Cu9LaSi4 (I4/mcm, tetragonal) was studied in DFT (r2SCAN), where its real permittivity ε′ at 633 nm equals 1.7 and its imaginary relative permittivity (2nk) at 633 nm equals 30.
A S-on-Sn antisite defect in 1T-SnS2 was studied in r2SCAN+rVV10 with HSE06 band edges (remark: further charges may be stable), where its 0–0 transition energy for electron capture starting from charge state +1 equals 1.98 eV, its reorganization energy for electron capture by the q = +1 defect equals 0.27 eV, its average phonon energy ⟨ħω⟩ for electron trapping at a defect of charge +1 equals 33 meV, its Huang–Rhys factor (lower bound) for electron capture in the +1 charge state equals 8.3, its classical electron capture barrier for charge state +1 equals 2.69 eV and its free-to-bound emission peak (radiative electron capture, initial q = +1) equals 1.71 eV.
A sheet of 1T-NbTe2 (P-3m1) (4 layers) was studied in rVV10, where its energy of cleavage equals 0.50 J/m^2.
Within r2SCAN + spin-orbit coupling, SnMgCu2Se4 (I-42m, tetragonal) is found to have a valence-band Δ_SO of 0.11 eV, a spin-splitting energy ΔE (VB) of 0.00 meV, a valence-band linear Rashba/Dresselhaus spin-splitting coefficient of 0.27 eV Å, a conduction-band spin splitting of 0.00 meV and a CB spin-splitting coefficient α of 0.37 eV Å.
Within r2SCAN+SOC, the (100) surface of Zn3LaSi (I4mm, tetragonal) (film 4.2 angstroms in thickness) is found to have an electronic density of states near the Fermi level (within about 0.2 eV) of 0.582 states/eV per atom.
Within DFT (r2SCAN), Y12Cu5In (Immm) is found to have an Y 4d partial density of states at the Fermi level per eV per Y atom of 0.84, a Cu 3d partial density of states at the Fermi level per eV per Cu atom of 0.085, an In 5s partial density of states at the Fermi level per eV per In atom of 0.039 and an In 5p partial density of states at the Fermi level per eV per In atom of 0.41.
Mo7Sc6 (R-3m, rhombohedral) was studied in DFT (r2SCAN), where its interband contribution to ε_2 at 3 eV equals 15 and its interband contribution to ε_2 at 5 eV equals 10.
Within DFT (r2SCAN), Mo2Ra3O6N2 (R-3m, rhombohedral) is found to have an electron density-of-states effective mass of 3.0 m_0, a conduction band effective density of states N_c at 300 K of 1.3e+20 cm^-3, a gap to the next-higher conduction band of 0.32 eV, a valence-band hole effective mass of 6.5 m_0, a m_dh* of 16 m_0 and a 300 K effective density of valence-band states N_V of 1.6e+21 cm^-3.